First-principles data

La6RuRhIn2 (R-3, rhombohedral); r2SCAN; Poisson's ratio (μ): 0.36; density: 6.45 g/cm3; K: 48.8 GPa